Calculated properties

Crystal & Symmetry & Theory & Remark & Result \\
\hline
InGaSn2 & P4/mmm, tetragonal & DFT (LDA) & doubtful: it relaxed to a cell whose proportions differ from the given one's by over 8% & unit-cell volume (4 atoms) 93.31 Å³ \\
Mg5Zn3S8 & R3m & MACE-MPA-0 (machine-learned potential) & - & volume of the conventional unit cell (hexagonal axes) 839.6 Å³; number of formula units Z 3 \\
TiNi3Zn2 & P4/mmm, tetragonal & DFT (r2SCAN) & - & cell volume V (Z = 1) 72.87 Å³; volume per atom 12.15 Å³ \\
ZrAg3 & Pm-3m, cubic & r2SCAN+rVV10 & - & cell volume V 75.01 Å³; number of formula units Z 1 \\